MnC₆O₆N₂H₆S₂F₆ (P1̄) by r2SCAN+U+rVV10 -> C11 30.1 GPa, C12 12.9 GPa, C13 6.7 GPa, C22 26.6 GPa, C23 6.0 GPa, C33 20.8 GPa
EuPdPb₂ (Cmcm) by DFT (r2SCAN) -> C11 95.8 GPa, C12 37.2 GPa, C13 56.7 GPa, C22 83.1 GPa, C23 39.8 GPa, C33 71.8 GPa
Ag₂ZnSiO₄ (Pc) by DFT (r2SCAN) -> C46 -1.5 GPa
Cu₃Mo₂O₉ (Pnma) by DFT (r2SCAN) -> C11 64.7 GPa, C12 44.4 GPa, C13 23.9 GPa, C22 207 GPa, C23 47.8 GPa, C33 80.3 GPa
Sc₃SiS₂ (Immm) by DFT (r2SCAN) -> C44 53.7 GPa, C55 89.5 GPa, C66 54.5 GPa
Sr₂Ag₅Al₅ (Amm2) by DFT (r2SCAN) -> C11 130 GPa, C12 33.3 GPa, C13 47.2 GPa, C22 95.3 GPa, C23 45.0 GPa, C33 108 GPa
Sr₅Ti₂N₆ (P1̄) by DFT (r2SCAN) -> C45 5.8 GPa, C46 -5.9 GPa, C56 -0.2 GPa
Sr₂O(SO₄) (C2/m) by DFT (r2SCAN) (remark: elastically unstable) -> C11 82.4 GPa, C12 39.0 GPa, C13 21.9 GPa, C22 86.0 GPa, C23 14.6 GPa, C33 68.1 GPa
Ba2Sr2Ca3 (P-1) by DFT (r2SCAN) -> C44 9.9 GPa, C55 5.2 GPa, C66 7.7 GPa, C14 0.1 GPa, C15 -0.2 GPa, C16 -0.8 GPa
Zn₂GaO₂N (Cmc2₁) by DFT (r2SCAN) -> C11 245 GPa, C12 126 GPa, C13 104 GPa, C22 252 GPa, C23 102 GPa, C33 281 GPa
PuTcB2 (Pnma) by DFT (r2SCAN) -> C44 123 GPa, C55 88.5 GPa, C66 113 GPa
Tl₂Nb₃Br₉ (C2/m) by r2SCAN+rVV10 -> C11 34.8 GPa, C12 25.3 GPa, C13 12.5 GPa, C22 28.2 GPa, C23 9.3 GPa, C33 40.0 GPa
Pt₅Au (P4/mmm) by DFT (r2SCAN) -> C11 313 GPa, C12 201 GPa, C13 217 GPa, C33 284 GPa, C66 33.1 GPa
C₁₂H₈F₁₂I₂N₂ (P1̄) by r2SCAN+rVV10 -> C44 12.8 GPa, C55 5.2 GPa, C66 4.5 GPa, C14 4.3 GPa, C15 -1.8 GPa, C16 -1.5 GPa
AgAuF₄ (silver tetrafluoroaurate) (C2/c) by r2SCAN+rVV10 -> C46 4.4 GPa
ordered PtIn₀.₅Al₀.₅ (P6₃/mmc) by DFT (r2SCAN) -> C11 250 GPa, C12 139 GPa, C13 131 GPa, C33 175 GPa, C44 74.7 GPa
MnSn2 (Fddd) by DFT (r2SCAN) -> C44 36.3 GPa, C55 49.3 GPa, C66 38.9 GPa
Cs2Sn2O3 (Pnma) by r2SCAN+rVV10 -> C11 17.4 GPa, C12 3.9 GPa, C13 7.3 GPa, C22 78.9 GPa, C23 15.6 GPa, C33 34.7 GPa
Y2SiS5 (P21/c) by DFT (r2SCAN) -> C44 30.8 GPa, C55 31.4 GPa, C66 39.0 GPa, C15 -11.0 GPa, C25 8.6 GPa, C35 1.9 GPa
C₁₃H₁₁Cl₂NO₂S (P1̄) by r2SCAN+rVV10 -> C11 32.7 GPa, C12 5.1 GPa, C13 6.0 GPa, C22 20.5 GPa, C23 8.8 GPa, C33 20.2 GPa
YAlS₃ (Ama2) by r2SCAN+rVV10 (remark: elastically unstable) -> C44 -6.3 GPa, C55 31.4 GPa, C66 12.8 GPa
MgTeO₄ (P2₁/c) by DFT (r2SCAN) -> C44 147 GPa, C55 99.9 GPa, C66 126 GPa, C15 30.0 GPa, C25 -28.3 GPa, C35 5.9 GPa
NaLi3CoTeO6 (C2) by r2SCAN+U -> C44 39.3 GPa, C55 46.8 GPa, C66 66.7 GPa, C15 15.0 GPa, C25 -14.7 GPa, C35 0.1 GPa
Sn2SiS4 (P21/c) by r2SCAN+rVV10 -> C11 37.9 GPa, C12 11.4 GPa, C13 12.6 GPa, C22 32.6 GPa, C23 14.8 GPa, C33 48.6 GPa